crystal & symmetry & theory & remark & result \\
\hline
Rh2InP (rhodium indium phosphide) & Pmmn, orthorhombic & r²SCAN & - & unit cell volume (8 atoms) 130.8 Å³; volume per atom 16.35 Å³ \\
intermetallic K2InBi & Ibca, orthorhombic & r²SCAN & - & unit cell volume 2549 Å³; number of formula units Z 16; volume per atom 39.83 Å³ \\
RaZnH4 (radium zinc hydride) & Pnma, orthorhombic & r²SCAN & - & unit cell volume 362.4 Å³; number of atoms in the cell 24 \\
alpha-Zr & P63/mmc & PBEsol+SOC & - & unit cell volume 44.93 Å³; number of atoms in the cell 2 \\
intermetallic Ho2NiPt7 & P4/mmm, tetragonal & r²SCAN & - & unit cell volume (20 atoms) 325.0 Å³ \\
intermetallic TiTa & Cmmm, orthorhombic & PET-MAD-S 1.6 (machine-learned potential) & doubtful: it relaxed to a cell whose proportions differ from the given one's by over 8% & unit cell volume 70.56 Å³; number of formula units Z 2 \\
cubic dirubidium hexafluoromanganate & - & PBEsol & - & unit cell volume 606.3 Å³; number of atoms in the cell 36; volume per atom 16.84 Å³ \\
Cd3STe2 & C2, monoclinic & PBEsol & doubtful: it relaxed to a cell whose proportions differ from the given one's by over 8% & unit cell volume (Z = 2) 328.1 Å³; volume per atom 27.34 Å³ \\
lutetium sesquioxide (Lu2O3) & R-3c, rhombohedral & PBEsol & - & unit cell volume (hexagonal axes, 30 atoms) 405.0 Å³ \\
intermetallic Cu6ZnBi & Pmm2, orthorhombic & r²SCAN & - & unit cell volume (8 atoms) 111.1 Å³ \\
InIrO4 & P21/c & r2SCANh & - & unit cell volume 139.8 Å³; number of atoms in the cell 12 \\
NiSO4 & Cmcm & HSE06 & - & unit cell volume 260.2 Å³; number of formula units Z 4 \\
Na2YAuI5Br & P1 & PET-OMat-S (machine-learned potential) & - & unit cell volume 394.1 Å³; number of atoms in the cell 10 \\
AlB2P3 & P3m1, trigonal & PBE & - & unit cell volume (Z = 1) 87.28 Å³ \\
NbMoCo2Si2 (niobium molybdenum cobalt silicide) & Pmn21, orthorhombic & SevenNet-l3i5 (machine-learned potential) & - & unit cell volume (Z = 2) 156.5 Å³ \\
rocksalt vanadium(IV) carbide & Fm-3m, cubic & SCAN & - & unit cell volume 71.47 Å³; number of atoms in the cell 8 \\